{"compound": "Li2HfO3", "space_group": "C2/c, No. 15", "system": "Nd at the Li position (Nd_{Li}), at (0, 0.24, 0.25), Wyckoff 4e, for the growth condition that minimizes the defect's E_f", "method": "r²SCAN with HSE06 band edges", "formation energy with Fermi level at valence band top (charge +2) [eV]": -6.80, "formation energy with Fermi level at valence band top (charge +1) [eV]": -1.73, "formation energy with Fermi level at valence band top (charge 0) [eV]": 3.53, "formation energy with Fermi level at valence band top (charge -1) [eV]": 9.19, "formation energy with Fermi level at valence band top (charge -2) [eV]": 14.86, "formation energy with Fermi level at valence band top (charge -3) [eV]": 20.80}
{"compound": "ZrCoSi", "space_group": "Pnma, No. 62", "method": "r²SCAN+rVV10", "formation energy [eV per atom]": -0.83}
{"compound": "Ti5Mo3", "space_group": "P4/mmm, No. 123", "method": "DFT (r2SCAN)", "volume [Å³ per atom]": 16.3}
{"compound": "Ru6NiAl7", "space_group": "R-3, No. 148", "system": "Ge at the Al position (Ge_{Al}) (next to 1 Ni and 7 Ru), 1/14 substitution", "method": "HSE03", "density of states within about 0.4 eV of the Fermi level [states/eV per atom]": 0.371}